crystal & symmetry & system & observed & method & remark & result \\
\hline
cubic SrY₂O₄ & Fd-3m & V_O defect, under the most favorable growth conditions for the defect & - & r²SCAN with HSE06 band edges & further charges may be stable & formation energy in the +2 charge state with the Fermi level at the valence band maximum -5.71 eV; formation energy in the +1 charge state with the Fermi level at the valence band maximum -3.17 eV; formation energy in the 0 charge state with the Fermi level at the valence band maximum 0.82 eV \\
Rb2Ca2SbBi & P4mm & - & - & SevenNet-0 (machine-learned potential) & doubtful: it relaxed to a cell whose proportions differ from the given one's by over 8% & G_H 7.67 GPa; VRH Young's modulus 19.96 GPa; single-crystal elastic constant C11 26.99 GPa; single-crystal elastic constant C12 15.75 GPa; single-crystal elastic constant C13 11.04 GPa; single-crystal elastic constant C33 22.98 GPa \\
rutile NiF₂ & - & - & bulk modulus 120.7 GPa (adiabatic) & r²SCAN+U & - & hydrostatic pressure coefficient of the energy gap 3.8 meV/GPa; calculated volume deformation potential of the band gap a_V -0.47 eV; calculated hydrostatic deformation potential of the lowest direct gap (dE/d ln V) -0.47 eV; logarithmic volume derivative of the magnetic moment 0.05; hydrostatic bulk modulus 125 GPa \\
film of R32 Ni₃S₂(01-12) on P-4m2 Ga₂AsP(100) [zincblende (110)] & - & - & - & r²SCAN+rVV10 with HSE06 band edges & this method failed a lab check: a barrier's change between two metals on one substrate & n-SBH 1.16 eV; p-SBH 0.60 eV \\
magnesiochromite (MgCr₂O₄) & - & - & ordered moment 2.63 μB (for Cr, 4.2 K) & r²SCAN+rVV10 & - & Cr spin moment 2.40 Bohr magnetons \\
rhombohedral GeBi₂Po₄ & R-3m & - & - & HSE06 & - & calculated band-gap energy 0.3 eV \\
hexagonal ScCrC₂ & P6₃/mmc & - & - & r²SCAN+rVV10 & - & net magnetic moment μ 0.0 Bohr magnetons per atom \\
hexagonal Fe(IO₃)₃(11-20) & P6₃ & terminated by half a layer of Fe over O, from the bulk band edges & - & r2SCAN & - & surface IP 7.5 eV \\
Y₀.₅₃₃La₀.₄₆₇Ir₃B₂ & P6/mmm & random-alloy phase & - & r2SCAN & - & mean nearest-neighbor Y–B bond distance 3.17 angstrom \\
MgZrRhIn & F-43m & neutral Mg-on-Zr antisite, 32-atom cell & - & HSE06 & doubtful & calculated largest E_g near the Fermi energy 0.426 eV; net spin magnetization integrated over the cell 2 Bohr magnetons \\
scacchite (MnCl2) & R-3m & - & - & revPBE+D3 & D3 may have made this false & calculated E_g^dir 2.17 eV \\
monoclinic HgAu₂SnSe₃S & Cm & - & - & r²SCAN+rVV10 & - & E_form -0.1 eV per atom \\
tetragonal AuGaSe₂ & P4₂/m & p-type transport & - & HSE06 + SOC & - & max. power factor/τ (T = 300 K) 7.3 ×10¹⁰ W/(m K² s); max. power factor/τ (T = 600 K) 18 ×10¹⁰ W/(m K² s); max. power factor/τ (T = 900 K) 25 ×10¹⁰ W/(m K² s) \\
cubic SrLaPd₄(100) & F-43m & terminated by half a layer of La over 2 Pd & - & r2SCAN & - & directionally averaged tensile surface stress 1.1 N/m \\
triclinic Li₆Ni₉(PO₄)₈ & P-1 & - & - & r²SCAN+U & the magnetic order is undecided & maximum local magnetic moment 1.73 Bohr magnetons; saturation magnetisation μ_0M_s 0.04 T; lowest energy among non-FM spin configurations, referenced to FM -7 meV per magnetic atom \\
Zr2Pd2InBi & I-42d & - & - & PET-OMAD-S (machine-learned potential) & without LO-TO splitting & ω_max(Γ) 201 1/cm \\